Task: estimate the HSE06 result for YCdTiO4F in No. 62.
Answer: cell volume V (Z = 4) 439.4 Å³ and volume per atom 13.73 Å³

Q: What does r2SCAN+U give for Sr2MnWO6 in C2/m?
A: The volume of the conventional unit cell (20 atoms) is 259.2 Å³.

Q: What does HSE06 give for Cs2KMoF6 in No. 225?
A: The volume of the conventional unit cell is 799.5 Å³ and the number of formula units Z is 4.

Q: What does SevenNet-0+D3(BJ) (machine-learned potential) give for Zn12Sb5As3O24 in No. 1?
A: The cell volume (Z = 1) is 685.7 Å³.

Q: What does PBEsol give for KRbSrCd2S4 in No. 8?
A: The unit-cell volume (18 atoms) is 492.2 Å³.

Task: estimate the LDA result for SnSiO4 in No. 5.
Answer: unit cell volume 399.4 Å³ and number of formula units Z 4

Task: estimate the PBEsol result for Ba3SiO in Pm-3m.
Answer: cell volume V 151.9 Å³, number of formula units Z 1 and volume per atom 30.37 Å³

Q: What does PBEsol give for Al2GaBNP3 in No. 38?
A: The cell volume V is 248.5 Å³, the number of formula units Z is 2 and the volume per atom is 15.53 Å³.

Q: What does PBE give for Cr23C6 in No. 225?
A: The volume of the unit cell (116 atoms) is 1172 Å³ and the volume per atom is 10.10 Å³.

Task: estimate the LDA result for gold(I) cyanide in No. 160 (remark: doubtful: it relaxed to a cell whose proportions differ from the given one's by over 8%).
Answer: volume of the unit cell (hexagonal axes) 142.8 Å³ and number of atoms in the cell 9

Task: estimate the r2SCAN result for RuNiAg2Al6 in No. 38.
Answer: unit cell volume (Z = 2) 290.8 Å³

Task: estimate the r2SCAN result for VCuAl2 in No. 123.
Answer: volume of the unit cell (4 atoms) 53.70 Å³

Task: estimate the r2SCAN result for K2Mg2TeO6 in No. 12.
Answer: unit cell volume (Z = 2) 303.8 Å³

Task: estimate the r2SCAN result for antimony in No. 65.
Answer: conventional cell volume 58.86 Å³ and number of atoms in the cell 2

Q: What does rev-vdW-DF2 give for 1T-MnSe2 in P-3m1?
A: The volume of the unit cell (Z = 1) is 59.71 Å³ and the volume per atom is 19.90 Å³.

Q: What does SevenNet-0 (machine-learned potential) give for Lu6WS12 in No. 148?
A: The conventional cell volume (hexagonal axes) is 1272 Å³ and the number of formula units Z is 3.

Q: What does r2SCAN give for NaAgCu2Se2 in No. 129?
A: The unit-cell volume (12 atoms) is 215.6 Å³ and the volume per atom is 17.97 Å³.

Q: What does SevenNet-l3i5 (machine-learned potential) give for AgSbF4 in P4/mmm?
A: The unit cell volume (Z = 1) is 91.40 Å³.

Task: estimate the LDA result for Y5SiSe4 in No. 87.
Answer: unit cell volume 452.3 Å³, number of formula units Z 2 and volume per atom 22.61 Å³

Task: estimate the PBEsol result for Ta5W2 in No. 12.
Answer: unit cell volume (Z = 2) 238.3 Å³ and volume per atom 17.02 Å³

Task: estimate the r2SCAN result for Ag2V3S6Te in No. 189.
Answer: volume of the unit cell 213.1 Å³, number of formula units Z 1 and volume per atom 17.76 Å³

Q: What does vdW-DF-cx give for MoV in No. 65?
A: The unit cell volume (4 atoms) is 57.12 Å³ and the volume per atom is 14.28 Å³.

Task: estimate the r2SCAN result for Li2Sr6Cr2ON8 in No. 2.
Answer: volume of the unit cell 286.1 Å³, number of atoms in the cell 19 and volume per atom 15.06 Å³

Q: What does PBEsol give for ZrSiC2 in R3m?
A: The cell volume (hexagonal axes, Z = 6) is 315.2 Å³.